La2Mg4AgAu (space group Amm2) was studied in DFT-r2SCAN (remark: metallic, and in good metals electrons carry most of the heat), where its bulk modulus divided by modulus of rigidity equals 2.04, its speed of longitudinal sound waves equals 3.89 km s⁻¹, its shear wave velocity equals 2.12 km s⁻¹, its average speed of sound equals 2.36 km s⁻¹, its Debye characteristic temperature equals 240 K and its κ_min equals 0.53 W/(m K).
Within DFT-r2SCAN, InSnF6 (space group Fm-3m) (remark: metallic, and in good metals electrons carry most of the heat) is found to have a bulk modulus divided by modulus of rigidity of 2.68, a speed of longitudinal sound waves of 5.77 km s⁻¹, a shear wave velocity of 2.88 km s⁻¹, an average speed of sound of 3.23 km s⁻¹, a Debye characteristic temperature of 364 K and a κ_min of 0.92 W/(m K).
Zn2Al2S5 (space group P21) was studied in DFT-r2SCAN, where its bulk modulus divided by modulus of rigidity equals 1.57, its speed of longitudinal sound waves equals 5.32 km s⁻¹, its shear wave velocity equals 3.12 km s⁻¹, its average speed of sound equals 3.46 km s⁻¹, its Debye characteristic temperature equals 375 K and its κ_min equals 0.85 W/(m K).
Within DFT-r2SCAN, PON (space group I212121) is found to have a bulk modulus divided by modulus of rigidity of 0.97, a speed of longitudinal sound waves of 7.12 km s⁻¹, a shear wave velocity of 4.69 km s⁻¹, an average speed of sound of 5.14 km s⁻¹, a Debye characteristic temperature of 660 K and a κ_min of 1.7 W/(m K).
BaNb2O6 (space group Pbam) was studied in DFT-r2SCAN, where its bulk modulus divided by modulus of rigidity equals 2.08, its speed of longitudinal sound waves equals 6.15 km s⁻¹, its shear wave velocity equals 3.33 km s⁻¹, its average speed of sound equals 3.72 km s⁻¹, its Debye characteristic temperature equals 461 K and its κ_min equals 1.2 W/(m K).
C6H15N3OP2 (space group P-3) was studied in r2SCAN+rVV10, where its bulk modulus divided by modulus of rigidity equals 1.82, its speed of longitudinal sound waves equals 3.84 km s⁻¹, its shear wave velocity equals 2.16 km s⁻¹, its average speed of sound equals 2.41 km s⁻¹, its Debye characteristic temperature equals 349 K and its κ_min equals 1.1 W/(m K).
Within DFT-r2SCAN, Sr5Ga2Bi (space group I4/mcm) (remark: metallic, and in good metals electrons carry most of the heat) is found to have a bulk modulus divided by modulus of rigidity of 1.48, a speed of longitudinal sound waves of 3.38 km s⁻¹, a shear wave velocity of 2.02 km s⁻¹, an average speed of sound of 2.23 km s⁻¹, a Debye characteristic temperature of 202 K and a κ_min of 0.38 W/(m K).
SbPS (space group P1) was studied in r2SCAN+rVV10, where its bulk modulus divided by modulus of rigidity equals 1.54, its speed of longitudinal sound waves equals 3.07 km s⁻¹, its shear wave velocity equals 1.81 km s⁻¹, its average speed of sound equals 2.01 km s⁻¹, its Debye characteristic temperature equals 201 K and its κ_min equals 0.42 W/(m K).